First-principles data

| formula | symmetry | theory | remark | maximum Gamma-point phonon wavenumber with the LO-TO correction [cm⁻¹] |
|---|---|---|---|---|
| Ti3GeC2 | P63/mmc | RPBE | the same as without the splitting, since it is a metal in RPBE | 645 |